r2SCAN+rVV10 gives Be5ZnAs2Se3 (space group Imm2) a modulus of rigidity of 52 GPa and a modulus of elasticity in tension of 129 GPa. r2SCAN+U+rVV10 predicts that FeTeCl$_{7}$ (space group P1) has a modulus of rigidity of 6.3 GPa, a modulus of elasticity in tension of 16.0 GPa, a Poisson ratio of 0.27, a theoretical density of 2.83 g/cm³, a bulk modulus B of 11.7 GPa and a universal elastic anisotropy (A$_{U}$) of 0.07. DFT (r2SCAN) gives SrCa3O4 (space group R-3m) a modulus of rigidity of 74 GPa and a modulus of elasticity in tension of 182 GPa. DFT (r2SCAN) gives ordered Hf$_{1.5}$Ti$_{0.5}$Rh (space group P4/mmm) a modulus of rigidity of 56.7 GPa, a modulus of elasticity in tension of 151 GPa, a Poisson ratio of 0.34, a theoretical density of 12.1 g/cm³, a bulk modulus B of 154 GPa and a universal elastic anisotropy (A$_{U}$) of 0.08. r2SCAN+rVV10 predicts that YLaP$_{2}$ (space group R$\bar{3}$m) has a modulus of rigidity of 55.0 GPa, a modulus of elasticity in tension of 135 GPa, a Poisson ratio of 0.23, a theoretical density of 4.78 g/cm³, a bulk modulus B of 84.1 GPa and a universal elastic anisotropy (A$_{U}$) of 0.55. DFT (r2SCAN) predicts that Sc$_{3}$CAs (space group Cmcm) has a modulus of rigidity of 73.9 GPa, a modulus of elasticity in tension of 181 GPa, a Poisson ratio of 0.22, a theoretical density of 4.25 g/cm³, a bulk modulus B of 106 GPa and a universal elastic anisotropy (A$_{U}$) of 0.38. DFT (r2SCAN) predicts that Ba$_{2}$Cs$_{2}$OTe$_{2}$ (space group I4/mmm) has a modulus of rigidity of 11 GPa and a modulus of elasticity in tension of 27 GPa. DFT (r2SCAN) predicts that GaZn$_{2}$Ba$_{8}$ (space group C2/m) has a modulus of rigidity of 6.1 GPa, a modulus of elasticity in tension of 15.5 GPa, a Poisson ratio of 0.26, a theoretical density of 4.39 g/cm³, a bulk modulus B of 9.7 GPa and a universal elastic anisotropy (A$_{U}$) of 2.4. DFT (r2SCAN) gives Co5InGa4 (space group P4/mmm) a modulus of rigidity of 88.4 GPa, a modulus of elasticity in tension of 224 GPa, a Poisson ratio of 0.26, a theoretical density of 9.23 g/cm³, a bulk modulus B of 158 GPa and a universal elastic anisotropy (A$_{U}$) of 0.27. r2SCAN+rVV10 predicts that artroeite (PbAlO$_{2}$H$_{2}$F$_{3}$) has a modulus of rigidity of 23.2 GPa, a modulus of elasticity in tension of 61.6 GPa, a Poisson ratio of 0.33, a theoretical density of 5.58 g/cm³, a bulk modulus B of 53.6 GPa and a universal elastic anisotropy (A$_{U}$) of 2.4. As measured, it has a density of 5.47 g/cm³ (artroeite, single crystal, X-ray cell). DFT (r2SCAN) predicts that Ru$_{4}$YCsGe$_{2}$As$_{2}$ (space group P4/mmm) has a modulus of rigidity of 40 GPa and a modulus of elasticity in tension of 99 GPa. r2SCAN+rVV10 gives C$_{16}$H$_{10}$N$_{2}$OS (space group P$\bar{1}$) a modulus of rigidity of 4.1 GPa, a modulus of elasticity in tension of 11.2 GPa, a Poisson ratio of 0.35, a theoretical density of 1.46 g/cm³, a bulk modulus B of 12.0 GPa and a universal elastic anisotropy (A$_{U}$) of 9.2. r2SCAN+U gives sodium cobalt orthosilicate (space group Pc, No. 7) a modulus of rigidity of 31 GPa and a modulus of elasticity in tension of 82 GPa. r2SCAN+rVV10 predicts that In8BiAs7 (space group F-43m) has a modulus of rigidity of 26 GPa and a modulus of elasticity in tension of 68 GPa. r2SCAN+rVV10 gives ordered Cs$_{0.5}$K$_{0.5}$I (space group P4/mmm) a modulus of rigidity of 8 GPa and a modulus of elasticity in tension of 20 GPa. DFT (r2SCAN) gives Y$_{15}$GdO$_{24}$ (space group C2) a modulus of rigidity of 65.6 GPa, a modulus of elasticity in tension of 171 GPa, a Poisson ratio of 0.31, a theoretical density of 5.19 g/cm³, a bulk modulus B of 148 GPa and a universal elastic anisotropy (A$_{U}$) of 0.11. DFT (r2SCAN) predicts that MnV (space group Pm$\bar{3}$m) (spin-restricted) has a modulus of rigidity of 138 GPa and a modulus of elasticity in tension of 353 GPa. DFT (r2SCAN) gives Ir$_{8}$Mg (space group I4/mmm) a modulus of rigidity of 182 GPa, a modulus of elasticity in tension of 456 GPa, a Poisson ratio of 0.25, a theoretical density of 20.1 g/cm³, a bulk modulus B of 307 GPa and a universal elastic anisotropy (A$_{U}$) of 0.11. DFT (r2SCAN) gives Nb$_{5}$C$_{2}$ (space group C2/c) a modulus of rigidity of 76.5 GPa, a modulus of elasticity in tension of 206 GPa, a Poisson ratio of 0.35, a theoretical density of 7.83 g/cm³, a bulk modulus B of 221 GPa and a universal elastic anisotropy (A$_{U}$) of 0.91. DFT (r2SCAN) gives PdSrF$_{4}$ (space group I4/mcm) a modulus of rigidity of 24.1 GPa, a modulus of elasticity in tension of 65.1 GPa, a Poisson ratio of 0.35, a theoretical density of 4.95 g/cm³, a bulk modulus B of 72.8 GPa and a universal elastic anisotropy (A$_{U}$) of 0.60. Experiment gives it a density of 4.97 g/cm³ (KBrF4 type, pycnometry). DFT (r2SCAN) predicts that La2Mn3Ni4Ga3 (space group P6/mmm) has a modulus of rigidity of 50 GPa and a modulus of elasticity in tension of 128 GPa. DFT (r2SCAN) predicts that Fe$_{2}$Ca$_{2}$Ge$_{2}$C (space group C2/m) has a modulus of rigidity of 53.2 GPa, a modulus of elasticity in tension of 129 GPa, a Poisson ratio of 0.21, a theoretical density of 4.83 g/cm³, a bulk modulus B of 74.3 GPa and a universal elastic anisotropy (A$_{U}$) of 0.28. DFT (r2SCAN) predicts that NiNb$_{4}$Si (space group P4/mcc) has a modulus of rigidity of 110 GPa, a modulus of elasticity in tension of 280 GPa, a Poisson ratio of 0.27, a theoretical density of 7.96 g/cm³, a bulk modulus B of 200 GPa and a universal elastic anisotropy (A$_{U}$) of 0.03. DFT (r2SCAN) gives HfZrTa2Ge2 (space group I4mm) a modulus of rigidity of 75.1 GPa, a modulus of elasticity in tension of 195 GPa, a Poisson ratio of 0.30, a theoretical density of 11.7 g/cm³, a bulk modulus B of 164 GPa and a universal elastic anisotropy (A$_{U}$) of 3.0. DFT (r2SCAN) gives Al$_{5}$Rh$_{2}$ (space group P6$_{3}$/mmc) a modulus of rigidity of 86 GPa and a modulus of elasticity in tension of 214 GPa. DFT (r2SCAN) gives Li2TaO3 (space group C2/m) a modulus of rigidity of 72.5 GPa, a modulus of elasticity in tension of 181 GPa, a Poisson ratio of 0.25, a theoretical density of 7.04 g/cm³, a bulk modulus B of 114 GPa and a universal elastic anisotropy (A$_{U}$) of 1.5. DFT (r2SCAN) predicts that TiV2B (space group Cmcm) has a modulus of rigidity of 69.7 GPa, a modulus of elasticity in tension of 187 GPa, a Poisson ratio of 0.34, a theoretical density of 5.47 g/cm³, a bulk modulus B of 194 GPa and a universal elastic anisotropy (A$_{U}$) of 3.7. DFT (r2SCAN) gives ZnSc$_{6}$P$_{2}$Se$_{3}$ (space group C2/m) a modulus of rigidity of 49.8 GPa, a modulus of elasticity in tension of 125 GPa, a Poisson ratio of 0.26, a theoretical density of 4.42 g/cm³, a bulk modulus B of 86.9 GPa and a universal elastic anisotropy (A$_{U}$) of 0.88. DFT (r2SCAN) predicts that SrTa$_{2}$O$_{11}$P$_{2}$ (space group R$\bar{3}$m) has a modulus of rigidity of 58.7 GPa, a modulus of elasticity in tension of 146 GPa, a Poisson ratio of 0.24, a theoretical density of 5.12 g/cm³, a bulk modulus B of 88.3 GPa and a universal elastic anisotropy (A$_{U}$) of 1.0. DFT (r2SCAN) predicts that BiLaBa$_{2}$O$_{6}$ (space group C2/m) has a modulus of rigidity of 43.0 GPa, a modulus of elasticity in tension of 115 GPa, a Poisson ratio of 0.33, a theoretical density of 7.00 g/cm³, a bulk modulus B of 114 GPa and a universal elastic anisotropy (A$_{U}$) of 1.1. DFT (r2SCAN) predicts that PdNiMg$_{4}$ (space group P4/mmm) has a modulus of rigidity of 35.5 GPa, a modulus of elasticity in tension of 90.0 GPa, a Poisson ratio of 0.27, a theoretical density of 4.24 g/cm³, a bulk modulus B of 61.2 GPa and a universal elastic anisotropy (A$_{U}$) of 2.4. r2SCAN+rVV10 predicts that pre-perovskite TiPbO$_{3}$ has a modulus of rigidity of 46 GPa and a modulus of elasticity in tension of 114 GPa. In the lab, TiPbO3 (P4mm) shows a Young's modulus of 81 GPa (298 K).